{"compound": "AgGaTe2", "space_group": "R3m", "method": "MACE-MPA-0 (machine-learned potential)", "unit cell volume (hexagonal axes) [Å³]": 389.1, "number of formula units Z": 3}
{"compound": "InS", "space_group": "R-3m, rhombohedral", "method": "r²SCAN+rVV10", "unit cell volume (hexagonal axes, 12 atoms) [Å³]": 280.2}
{"compound": "Ga4Al2P3As3", "space_group": "P1, triclinic", "method": "GFN1-xTB (tight binding)", "unit cell volume [Å³]": 270.6, "number of atoms in the cell": 12}
{"compound": "TiAg4Te4", "space_group": "I-42m, tetragonal", "method": "B3LYP+SOC", "unit cell volume (18 atoms) [Å³]": 577.9}
{"compound": "PtSO4", "space_group": "I-4, tetragonal", "method": "DFT-PBEsol", "unit cell volume [Å³]": 146.5, "number of formula units Z": 2}
{"compound": "NaNGeO", "space_group": "R3m", "method": "vdW-DF2", "unit cell volume (hexagonal axes, Z = 3) [Å³]": 226.3}
{"compound": "TiLu2O5", "space_group": "C2/c, monoclinic", "method": "DFT-PBE", "unit cell volume (32 atoms) [Å³]": 411.8}
{"compound": "Si-II", "method": "DFT-PBE", "unit cell volume [Å³]": 61.39, "number of atoms in the cell": 4}
{"compound": "beta-AlLi", "space_group": "Fd-3m, cubic", "method": "DFT-r2SCAN", "unit cell volume (Z = 8) [Å³]": 255.2}
{"compound": "Cu3PdAu2", "space_group": "P4/mmm, tetragonal", "method": "DFT-PBEsol", "unit cell volume (Z = 1) [Å³]": 82.70}
{"compound": "Al2Zr5C3", "space_group": "R-3m, rhombohedral", "method": "DFT-PBEsol", "unit cell volume (hexagonal axes) [Å³]": 485.4, "number of atoms in the cell": 30, "volume per atom [Å³]": 16.18}
{"compound": "FeAgS2", "space_group": "I-4, tetragonal", "method": "DFT-PBEsol", "unit cell volume [Å³]": 308.7, "number of formula units Z": 4, "volume per atom [Å³]": 19.29}
{"compound": "cubic K2SiF6", "space_group": "Fm-3m, cubic", "method": "DFT-r2SCAN", "unit cell volume (36 atoms) [Å³]": 518.9, "volume per atom [Å³]": 14.41}
{"compound": "Cd2Ti2SnO8", "space_group": "C2/m", "method": "r²SCAN+rVV10", "unit cell volume (26 atoms) [Å³]": 323.7, "volume per atom [Å³]": 12.45}
{"compound": "AlGa2GdO6", "space_group": "Cm, monoclinic", "method": "DFT-PBE", "unit cell volume (Z = 2) [Å³]": 246.7, "volume per atom [Å³]": 12.34}
{"compound": "GaCuO3", "space_group": "Ibca, orthorhombic", "method": "DFT-r2SCAN", "unit cell volume (80 atoms) [Å³]": 796.8}
{"compound": "Ag2BiIO6", "space_group": "C2/m", "method": "r²SCAN+rVV10", "unit cell volume (Z = 2) [Å³]": 267.2}
{"compound": "Yb3AgK2S6", "space_group": "C2/m, monoclinic", "method": "DFT-r2SCAN", "remark": "doubtful", "unit cell volume (24 atoms) [Å³]": 569.1}
{"compound": "LiEuB3S6", "space_group": "Cc", "method": "PBE+U", "unit cell volume [Å³]": 947.8, "number of formula units Z": 4}
{"compound": "HfMoS4", "space_group": "P-6m2, hexagonal", "method": "r²SCAN+D3(BJ)", "unit cell volume [Å³]": 119.4, "number of atoms in the cell": 6}
{"compound": "Al5Cu2Co2Ir", "space_group": "C2/m, monoclinic", "method": "DFT-r2SCAN", "unit cell volume (Z = 2) [Å³]": 268.2}
{"compound": "NaAlSi3As2", "space_group": "R3m", "method": "DFT-r2SCAN", "unit cell volume (hexagonal axes) [Å³]": 461.4, "number of formula units Z": 3, "volume per atom [Å³]": 21.97}
{"compound": "Ni2Mo3Nb3", "space_group": "P4mm, tetragonal", "method": "MS0", "unit cell volume (8 atoms) [Å³]": 121.2, "volume per atom [Å³]": 15.15}
{"compound": "Ag3BiTe4", "space_group": "I4/mmm", "method": "DFT-r2SCAN", "unit cell volume (16 atoms) [Å³]": 436.5}
{"compound": "AlGa2InAs4", "space_group": "I-42m, tetragonal", "method": "DFT-r2SCAN", "unit cell volume [Å³]": 385.9, "number of formula units Z": 2}
{"compound": "NbTa2Ti4", "space_group": "P-1, triclinic", "method": "DFT-r2SCAN", "unit cell volume (Z = 1) [Å³]": 123.3, "volume per atom [Å³]": 17.61}
{"compound": "Pt2Al", "space_group": "Pmma", "method": "DFT-PBEsol", "unit cell volume (Z = 8) [Å³]": 346.8, "volume per atom [Å³]": 14.45}
{"compound": "InHg7Cu16BiSi7Te32", "space_group": "P-42m, tetragonal", "method": "HSEsol", "unit cell volume [Å³]": 1789, "number of formula units Z": 1}
{"compound": "PtRhMoTa", "space_group": "Pmmm, orthorhombic", "method": "DFT (LDA)", "unit cell volume (4 atoms) [Å³]": 59.35}
{"compound": "Nb2PB", "space_group": "P63/mmc", "method": "PET-OMat-S (machine-learned potential)", "unit cell volume (Z = 2) [Å³]": 114.6, "volume per atom [Å³]": 14.32}
{"compound": "LiMgIn2", "space_group": "I4/mmm", "method": "DFT-PBEsol", "unit cell volume (8 atoms) [Å³]": 168.1, "volume per atom [Å³]": 21.01}
{"compound": "CdMn4Nb", "space_group": "F-43m, cubic", "method": "DFT-PBEsol", "unit cell volume [Å³]": 308.4, "number of formula units Z": 4, "volume per atom [Å³]": 12.85}